Formula; Space group; measured; Functional; Result
Cu2 Ga2 S3 Se1; C2, #5; -; DFT (r2SCAN); "ρ_calc 4.74 g/cm^3; E_hull (compound itself excluded from the hull) 5 meV/atom; atomisation energy per atom 3.78 eV atom⁻¹"
AlGeTaO6; Pbcn; -; DFT (r2SCAN); "ρ_calc 7.08 g/cm^3; E_hull (compound itself excluded from the hull) 23 meV/atom; atomisation energy per atom 6.30 eV atom⁻¹"
Lu8MnGe3O20; P1; -; DFT (r2SCAN); "ρ_calc 7.76 g/cm^3; E_hull (compound itself excluded from the hull) 61 meV/atom; atomisation energy per atom 6.43 eV atom⁻¹"
tin molybdenum oxide SnMo2O6; Cmmm, #65; -; r2SCAN+U+rVV10; "ρ_calc 6.43 g/cm^3; E_hull (compound itself excluded from the hull) 14 meV/atom; D(EF) 0.06 per eV per atom"
indium hafnium sulfide InHf3S6; R-3, #148; -; r2SCAN+rVV10; "ρ_calc 5.43 g/cm^3; atomisation energy per atom 5.69 eV atom⁻¹; D(EF) 0.28 per eV per atom"
Cu2O (cuprous oxide); C2/m, #12; Cu2O (Pn-3m): density = 6.14 g/cm³ (298 K); r2SCAN+U+rVV10; ρ_calc 6.33 g/cm^3
rock-salt LaTe; Fm-3m; density = 6.68 g/cm³ (cubic, theoretical density); DFT-PBEsol; "ρ_calc 6.78 g/cm^3; E_hull (compound itself excluded from the hull) -102 meV/atom; D(EF) 0.72 per eV per atom"
TiV5Mo4 intermetallic; P4/mmm, #123; -; DFT (r2SCAN); ρ_calc 7.85 g/cm^3
Ho2TcH6; Fm-3m; -; DFT (r2SCAN); "ρ_calc 8.20 g/cm^3; E_hull (compound itself excluded from the hull) 28 meV/atom; D(EF) 0.40 per eV per atom"
B2 Mn1 O4; Pbcn, #60; -; r2SCAN+U+rVV10; "ρ_calc 3.33 g/cm^3; E_hull (compound itself excluded from the hull) 50 meV/atom"
K3Au4 intermetallic; Immm, #71; -; DFT (r2SCAN); "ρ_calc 7.01 g/cm^3; E_hull (compound itself excluded from the hull) 55 meV/atom; atomisation energy per atom 2.61 eV atom⁻¹; D(EF) 0.17 per eV per atom"
spinel Ti2SiN4; -; -; DFT (r2SCAN); "ρ_calc 4.30 g/cm^3; atomisation energy per atom 6.14 eV atom⁻¹; D(EF) 0.053 per eV per atom"